DFT results

According to r2SCAN meta-GGA, ScNi2 (Fd-3m) has a net magnetization of 0.00 μ_B/atom.

According to r2SCAN meta-GGA, Y<sub>2</sub>CoCu (P2<sub>1</sub>/m) has a net magnetization of 0.00 μ_B/atom.

According to GGA-PBEsol, Re<sub>3</sub>Fe (P6<sub>3</sub>/mmc) (remark: doubtful) has a net magnetization of 0.11 μ_B/atom.

At the r²SCAN+U level, Ba(VO)2(AsO4)2 (P21/c) shows a net magnetization of 0.00 μ_B/atom.

According to r2SCAN meta-GGA, ZrNbMn<sub>2</sub> (I4<sub>1</sub>/amd) (alternating spin-up and spin-down (110) planes) has a net magnetization of 0.00 μ_B/atom.

At the r2SCAN meta-GGA level, Ti<sub>2</sub>CrB<sub>2</sub> (P4/mbm) shows a net magnetization of 0.00 μ_B/atom.

At the r2SCAN meta-GGA level, SrAgGeNbO6 (R3) shows a net magnetization of 0.00 μ_B/atom.

At the optB86b-vdW level, VSi<sub>2</sub>C<sub>3</sub> (Cmc2<sub>1</sub>) (56% unlike-species pairs, Cmc21 ordering) shows a net magnetization of 0.16 μ_B/atom.